Ta2NbAl9 (Fmmm) was studied in optB88-vdW, where its cell volume V equals 766.2 Å³, its number of formula units Z equals 4 and its volume per atom equals 15.96 Å³. ZrFe3Si2 (C2/m) was studied in r2SCAN, where its volume of the conventional unit cell equals 493.6 Å³ and its number of formula units Z equals 6. Nb2TiVO8 (Pmmm) was studied in PET-OMat-S (machine-learned potential), where its unit cell volume (12 atoms) equals 139.5 Å³. PtPd3SiGe3 (Pm) was studied in PET-MAD-S 1.6 (machine-learned potential), where its cell volume (8 atoms) equals 127.4 Å³. Na2WO4 (C2/c) was studied in PBE0, where its volume of the conventional unit cell equals 359.2 Å³, its number of atoms in the cell equals 28 and its volume per atom equals 12.83 Å³. Y4Bi3Sb (P2/c) was studied in r2SCAN+rVV10, where its volume of the conventional unit cell (16 atoms) equals 491.8 Å³. Within r2SCAN, Mg4GaSn5 (P4/mmm) is found to have a unit-cell volume of 234.2 Å³, a number of atoms in the cell of 10 and a volume per atom of 23.42 Å³. Li6Cd3As4 (Pmm2) was studied in r2SCAN, where its unit-cell volume (Z = 1) equals 244.8 Å³.